DFT results

Calculations on Na migration by the interstitial mechanism in LaAlO3 (rhombohedral, charge +1) with DFT (r2SCAN) (remark: this method missed its lab check) yield a three-dimensional diffusion barrier of 1.14 eV.
Calculations on Se migration by the vacancy mechanism in InP (zinc-blende, on P's site, paired with a vacancy of P, charge +2) with RPA+ on HSE06's orbitals (remark: The guest and the vacancy have formal charges of one sign, so they may repel, and be kept together only by the definition; The program warned of gap_may_close; this method missed its lab check) yield a three-dimensional diffusion barrier of 2.37 eV.
With CCSD(T) embedded in RPA+, we obtain for migration of the K interstitial in diamond-cubic C (q=+1) (remark: r2SCAN's value in the smaller cell, where this and the later corrections are taken, differs from the larger cell's by 0.26 eV; The program warned of close_contact and gap_may_close) a three-dimensional diffusion barrier of 2.40 eV.
With DFT (r2SCAN), we obtain for In migration by the interstitial mechanism in CdTe (zinc-blende, charge +3) (remark: In r2SCAN a form with the displaced host atom further from the guest, or the host further rearranged, lies up to 0.6 eV below the lowest compact form; this method missed its lab check) a three-dimensional diffusion barrier of 0.87 eV.